Calculated properties

Compound & Symmetry & Case & Theory & Remark & Result \\
\hline
N$_4$RuZr$_6$ & Cmcm & - & r2SCAN meta-GGA & - & CIELAB lightness 79; CIELAB a* 0.00; b* (CIELAB color) 11; CIELAB chroma C* 11 \\
Ag9NTe3 & Pm-3m & - & r2SCAN meta-GGA & - & B$_0$ 68 GPa \\
HfRh6SiP3 & P-6 & - & r2SCAN meta-GGA & - & volume 14.1 Å³ per atom \\
Br$_2$EuO$_2$SrV & I4mm & - & r2SCAN+U & - & electron effective mass in the ab plane 2.0 m0; m$_e$* along c 0.40 m0 \\
L12 CrPd$_3$ & Pm$\bar{3}$m & - & DFT (PBEsol) & not the ground state & minimum optical phonon frequency ω$_{min}$ at the Γ point (imaginary modes negative) 150.6 cm-1 \\
CrV$_4$W & P2/m & - & HSE12s & - & volume 13.1 Å³ per atom \\
Cu$_2$Ga$_2$SSe$_3$ & C2 & - & r2SCAN+SOC & The undoped crystal's own electrons and holes change the coefficient by 10 μV/K or more up to 10¹⁸ per cm³ at 900 K, and the second set's often at heavier doping and lower temperature too. Those values hang on the gap, and on giving electrons and holes the same relaxation time. r2SCAN usually makes a gap too narrow. HSE06 gives these bands a gap of 1.51 eV & equilibrium electron-hole pair density of the undoped crystal at 600 K 1.4e+16 cm⁻³; equilibrium electron-hole pair density of the undoped crystal at 900 K 3.3e+17 cm⁻³ \\
double perovskite Ca$_3$O$_6$Te & - & - & GW (G0W0@r2SCAN) & - & calculated band gap 6.33 eV \\
CuF$_2$O$_2$Sr$_2$ & I4/mmm & - & WC & - & minimum optical phonon frequency ω$_{min}$ at the Γ point (imaginary modes negative) 130.4 cm-1 \\
Hf$_2$Pd & Fd$\bar{3}$m & - & r2SCAN meta-GGA & - & EFG V$_{zz}$ (Pd) 10.2 ×10²¹ V/m²; Pd-site field-gradient asymmetry parameter 0.00; modulus of the palladium nuclear quadrupole coupling e²Qq/h 163 MHz; highest Pd NQR frequency 48.9 MHz \\
monoclinic Ga$_2$O$_3$ & - & $\mathrm{B_{Ga}}$, 4i site at (0.09, 0, 0.29), under the growth conditions most favorable for the defect & r2SCAN with HSE06 band edges & - & E$_{form}$ (E$_F$ at midgap) 1.03 eV \\
Ca2AlVO6 & P21 & - & r2SCAN meta-GGA & - & ΔH$_f$ -3.13 eV/atom \\
B$_3$NbRh & Cmcm & - & r2SCAN meta-GGA & - & EFG V$_{zz}$ (Nb) 4.29 ×10²¹ V/m²; Nb-site field-gradient asymmetry parameter 0.35; modulus of the niobium nuclear quadrupole coupling e²Qq/h 33.2 MHz; highest Nb NQR frequency 5.48 MHz; EFG V$_{zz}$ (Rh) 4.31 ×10²¹ V/m²; Rh-site field-gradient asymmetry parameter 0.05 \\
cubic Ca(111)/cubic Ge(111) & - & - & r2SCAN+rVV10 & - & minimum distance across the interface d$_{min}$ 3.05 Å; interface dipole potential -1.46 eV \\
AsBiK$_6$ & P$\bar{6}$m2 & biaxially strained by +0.5% in the (10$\bar{1}$0) plane & SCAN+rVV10 & - & volume 40.6 Å³ per atom \\
Au$_3$Ba$_2$Bi$_4$Cu & P$\bar{4}$m2 & - & r2SCAN+rVV10 & - & Drude plasma energy ħΩ_p 3.92 eV; rms electron group velocity at E$_F$ 6.77 ×10⁵ m/s; ρ$_{0λ}$ product 23.5 ×10⁻¹⁶ Ω m²; smallest intraband plasma frequency 1.90 eV; maximum plasma frequency 4.61 eV; ρ$_{0λ}$ along the best axis 17.4 ×10⁻¹⁶ Ω m² \\